DFT results

CuAl2-type In2Ag | LDA | near-Fermi-level density of states (DOS, window half-width ≈ 0.2 eV) 0.406 states/eV per atom
I-42d ZnSiAs2(110) on F-43m AlP(110) | HSE06 (remark: not checked against measurements) | VBO (ZnSiAs2 relative to AlP) 0.96 eV | CBO (ZnSiAs2 relative to AlP) 0.39 eV
Y3W2N6 [I4/mmm] | r²SCAN | L* 53 | redness (a*) 0.00 | b* value -15 | CIELAB chroma C* 15
Ag2TeS3 [Cc] | r2SCAN + spin-orbit coupling | Seebeck coefficient along the most conductive principal axis at 900 K without doping -559 μV K⁻¹ | intrinsic S at T = 900 K along the principal axis with the second-largest σ -295 μV K⁻¹ | Seebeck coefficient S of the undoped material at 900 K along the principal axis of lowest conductivity -404 μV K⁻¹
SnTi8Si7 [P-1] | r²SCAN | percentage of the positive CTE contribution offset by negative-Grüneisen modes at 300 K (r2SCAN) 0.00 % | mean linear thermal expansion coefficient at 300 K within the full quasi-harmonic approximation (r2SCAN) 8.9 ppm/°C
NbMo2B4 [Immm] | r²SCAN | interband contribution to ε2 at 3 eV 12 | interband contribution to ε2 at 5 eV 13
ReRb3O5 [P-1], gap: HSE06, wavelength: 589, thickness: 500 | r2SCAN with independent particles and HSE06's gap | polarization anisotropy of the absorption onset 0.07 eV | optical absorption coefficient α at 589 nm 0.00 per μm | theoretical maximum solar cell efficiency for a film 500 nm thick 0.0 % | IPA optical dielectric constant 3.07 | Abbe number Vd 24.7
Au2K2RbCsSb2 [Pm], biaxial ε∥ = -1.5%, (001) plane | PBEsol | calculated min. direct gap 1.001 eV